- wurtzite AlAs [No. 186]: DFT-PBE unit cell volume (Z = 2) 94.77 Å³
- Pb5SnTe6 [No. 12]: PET-MAD-S 1.6 (machine-learned potential) unit cell volume 833.2 Å³, number of formula units Z 2
- RbMgTlF4 [I4mm]: DFT (LDA) unit cell volume 211.4 Å³, number of atoms in the cell 14
- β-SrSi2 [No. 141]: DFT-PBEsol unit cell volume (Z = 4) 264.1 Å³